Computed values

DFT-r2SCAN gives margarosanite (Ca<sub>2</sub>PbSi<sub>3</sub>O<sub>9</sub>) (at T = 300 K) a percentage ratio of third-order to harmonic forces under classical thermal sampling of 14, a percent of heat-carrying phonon scattering due to four-phonon processes of 9 and a coherences' conductivity κ<sub>C</sub> as a percentage of total lattice thermal conductivity of 21.
DFT-r2SCAN predicts that Ca<sub>2</sub>YW<sub>2</sub>O<sub>8</sub>(AsO<sub>4</sub>) [No. 88] (at T = 300 K) has a percentage ratio of third-order to harmonic forces under classical thermal sampling of 14, a percent of heat-carrying phonon scattering due to four-phonon processes of 8 and a coherences' conductivity κ<sub>C</sub> as a percentage of total lattice thermal conductivity of 22.
DFT-r2SCAN predicts that MgSO4·H2O [C2/c] (at 300 K) has a percentage ratio of third-order to harmonic forces under classical thermal sampling of 15.
r²SCAN+U gives Ba4Mn2O7 [Cmce] (at 300 K) a percentage ratio of third-order to harmonic forces under classical thermal sampling of 16, a percent of heat-carrying phonon scattering due to four-phonon processes of 4 and a coherences' conductivity κ<sub>C</sub> as a percentage of total lattice thermal conductivity of 7.
r²SCAN+U+rVV10 gives SnMoO<sub>2</sub> [No. 13] (at T = 600 K) a percentage ratio of third-order to harmonic forces under classical thermal sampling of 25, a percent of heat-carrying phonon scattering due to four-phonon processes of 26 and a coherences' conductivity κ<sub>C</sub> as a percentage of total lattice thermal conductivity of 8.
r²SCAN+rVV10 predicts that La<sub>3</sub>AlVSe<sub>7</sub> [No. 173] (at T = 300 K) has a percentage ratio of third-order to harmonic forces under classical thermal sampling of 18, a percent of heat-carrying phonon scattering due to four-phonon processes of 4 and a coherences' conductivity κ<sub>C</sub> as a percentage of total lattice thermal conductivity of 12.
DFT-r2SCAN predicts that Pb<sub>3</sub>O<sub>4</sub> [No. 55] (at T = 300 K) has a percentage ratio of third-order to harmonic forces under classical thermal sampling of 17, a percent of heat-carrying phonon scattering due to four-phonon processes of 17 and a coherences' conductivity κ<sub>C</sub> as a percentage of total lattice thermal conductivity of 15.
DFT-r2SCAN gives Fe<sub>13</sub>Ge<sub>3</sub> [No. 221] (at T = 300 K) a percentage ratio of third-order to harmonic forces under classical thermal sampling of 15 and a percent of heat-carrying phonon scattering due to four-phonon processes of 4.